First-principles data

formula & space group & theory & remark & result \\
\hline
NaSmAu$_4$ & F$\bar{4}$3m & r2SCAN & - & unit cell volume (24 atoms) 491.5 Å³ \\
Na$_3$SbTe$_4$ & Cmmm & PET-MAD-S 1.6 (machine-learned potential) & doubtful: it relaxed to a cell whose proportions differ from the given one's by over 8% & volume of the conventional unit cell 472.8 Å³; number of formula units Z 2; volume per atom 29.55 Å³ \\
Cu$_2$Au$_7$ & P$\bar{3}$1m & HSE06 & - & cell volume V 148.8 Å³; number of formula units Z 1 \\
Fe$_2$PtB$_2$ & P4/mbm & LDA & - & cell volume V 92.52 Å³; number of atoms in the cell 10; volume per atom 9.252 Å³ \\
SrAu$_2$GeS$_2$Se$_2$ & P1 & r2SCAN & - & conventional cell volume (16 atoms) 427.2 Å³; volume per atom 26.70 Å³ \\
BaRu$_2$SiP & I4mm & r2SCAN & - & cell volume (Z = 2) 201.7 Å³ \\
Ca$_3$Au$_4$Ga$_7$ & C2/m & r2SCAN & - & volume of the unit cell (Z = 2) 547.7 Å³ \\
LuWO$_4$ & Cmmm & HSE06 & - & unit cell volume 150.6 Å³; number of formula units Z 2 \\